Simulation summary

At the MGGAC level, Na2ZnBr4 (space group Cmmm) (ε_biax = -1% in the (001) plane) (remark: doubtful) shows a directionally averaged hole effective mass (harmonic mean) of 3.837 m0.

At the LDA level, InAl3As2SbP (space group Pm) shows a directionally averaged hole effective mass (harmonic mean) of 0.179 m0.

At the r²SCAN level, LiAgCdSiSe3Te (space group P1) shows a directionally averaged hole effective mass (harmonic mean) of 0.903 m0, a max. Γ phonon freq. (computed cell) of 413.5 cm-1 and an enthalpy of mixing ΔH_mix from the Cm end members Ag2CdSiSe3Te and Li2CdSiSe3Te of -2.340 meV/atom.

At the LDA level, Sr2PdH4 (space group I4/mmm) shows a directionally averaged hole effective mass (harmonic mean) of 1.014 m0, a Hill shear modulus of 25.72 GPa, a VRH Young's modulus of 65.61 GPa, a C11 of 95.15 GPa and a C12 of 23.90 GPa.

According to TM, nickel(II) oxide (space group R-3m) (uniaxial [1-100] strain of +1.5%, laterally clamped) (remark: doubtful) has a directionally averaged hole effective mass (harmonic mean) of 0.915 m0. Measurements on unstrained NiO (rocksalt, Fm-3m) find a hole mass of 6 m_e.

At the PBEsol level, Ba2CaB2Se6 (space group C2/m) (remark: doubtful) shows a directionally averaged hole effective mass (harmonic mean) of 0.522 m0.

According to HSE06+D3(BJ), C12H24N2S2 (space group P-1) (remark: doubtful) has a directionally averaged hole effective mass (harmonic mean) of 8.259 m0.

At the r2SCAN+D3(BJ) level, Ra2ZrTiO6 (space group Fm-3m) (remark: doubtful) shows a directionally averaged hole effective mass (harmonic mean) of 1.347 m0.

According to r2SCAN+D3(BJ), gamma-potassium nitrate (ε_biax = +0.5% in the (10-10) plane) has a directionally averaged hole effective mass (harmonic mean) of 3.384 m0, a strain energy of -0.107 meV/atom and an average of the two in-plane principal stresses (tension taken as positive) of 0.165 GPa.

According to TASK, C12H8AuN5O3 (space group C2) has a directionally averaged hole effective mass (harmonic mean) of 5.693 m0.

At the mBJ level, CaGa2SSe3 (space group P1) shows a directionally averaged hole effective mass (harmonic mean) of 1.345 m0.

At the TASK level, NaMgCuF6 (space group P312) (remark: doubtful) shows a directionally averaged hole effective mass (harmonic mean) of 8.079 m0.

At the HSE06 level, In2NbVO8 (space group I-4) shows a directionally averaged hole effective mass (harmonic mean) of 1.832 m0.

According to PBEsol, CsKO2 (space group C2/c) has a directionally averaged hole effective mass (harmonic mean) of 3.423 m0, a Hill shear modulus of 9.40 GPa, a VRH Young's modulus of 25.34 GPa, a ν_VRH of 0.348, a speed of sound (longitudinal, polycrystalline) of 3.246 km/s and a polycrystalline shear wave velocity of 1.567 km/s.

According to r2SCAN+rVV10, Si2H2Cl4 (space group P21/c) (uniaxial [001] strain of +1.5%, laterally clamped) (remark: doubtful) has a directionally averaged hole effective mass (harmonic mean) of 6.704 m0.

At the LDA level, CrS2 (space group R3m) shows a directionally averaged hole effective mass (harmonic mean) of 1.515 m0.

At the PBEsol level, Na3Ir3Se5S (space group Cm) (remark: doubtful) shows a directionally averaged hole effective mass (harmonic mean) of 0.934 m0.

At the PBEsol level, KNaTl2Cl8 (space group I-4) (-2% [100] uniaxial strain) (remark: doubtful) shows a directionally averaged hole effective mass (harmonic mean) of 2.024 m0.

At the PBEsol level, RbAlSe2 (space group Ama2) (remark: doubtful) shows a directionally averaged hole effective mass (harmonic mean) of 1.558 m0.

At the r²SCAN level, brookite (titania) (ε_biax = -0.75% in the (001) plane) shows a directionally averaged hole effective mass (harmonic mean) of 1.475 m0, a strain energy of 1.463 meV/atom and an average of the two in-plane principal stresses (tension taken as positive) of -2.518 GPa. Measurements on unstrained TiO2 (anatase, I41/amd) find a hole mass of 0.8 m_e (298 K).

According to PBEsol, KSnSb (space group P63mc) (remark: doubtful: the gap is so narrow that the bands may be inverted) has a directionally averaged hole effective mass (harmonic mean) of 0.238 m0.

According to MVS, Sr4MgO5 (space group I4/m) has a directionally averaged hole effective mass (harmonic mean) of 0.991 m0.

At the r²SCAN level, MgZnSi2Sb2As2 (space group C2) shows a directionally averaged hole effective mass (harmonic mean) of 0.202 m0, a Hill shear modulus of 32.16 GPa, a VRH Young's modulus of 81.73 GPa, an enthalpy of mixing ΔH_mix from the I212121 end members MgSiSbAs and ZnSiSbAs of 11.36 meV/atom, a ν_VRH of 0.271 and a speed of sound (longitudinal, polycrystalline) of 4.827 km/s.

According to PBEsol, Sr2La2O2S3 (space group C2/m) (remark: doubtful) has a directionally averaged hole effective mass (harmonic mean) of 1.586 m0.

At the r²SCAN level, BaAgPO4 (space group I-4) shows a directionally averaged hole effective mass (harmonic mean) of 6.639 m0 and a median optical excitation energy of 11.02 eV.

At the WC level, Pb6SSeTe4 (space group Cm) (remark: doubtful) shows a directionally averaged hole effective mass (harmonic mean) of 0.215 m0.

At the SCAN level, Ga4Te2SeS (space group Pm) shows a directionally averaged hole effective mass (harmonic mean) of 0.299 m0.

According to PBEsol, PbMgCd2TeSSe2 (space group P1) (remark: doubtful) has a directionally averaged hole effective mass (harmonic mean) of 0.665 m0.

According to r²SCAN, Rb5LiSbAs (space group R3m) (lattice fixed to that of K5LiSbAs) has a directionally averaged hole effective mass (harmonic mean) of 1.239 m0.

At the PBEsol level, TeSeO6 (space group R-3) (SL with (m, n) = (1, 1)) shows a directionally averaged hole effective mass (harmonic mean) of 2.255 m0, a Hill shear modulus of 113.1 GPa, a VRH Young's modulus of 254.3 GPa, a max. Γ phonon freq. (computed cell) of 741.3 cm-1, a ν_VRH of 0.124 and a speed of sound (longitudinal, polycrystalline) of 6.680 km/s.

At the OFR2 level, Mg3TeSe2 (space group Immm) (ε_biax = -1% in the (010) plane) shows a directionally averaged hole effective mass (harmonic mean) of 0.470 m0, a strain energy of 1.955 meV/atom and an average of the two in-plane principal stresses (tension taken as positive) of -1.461 GPa.

At the optPBE-vdW level, BeCd6S7 (space group R3) shows a directionally averaged hole effective mass (harmonic mean) of 0.355 m0.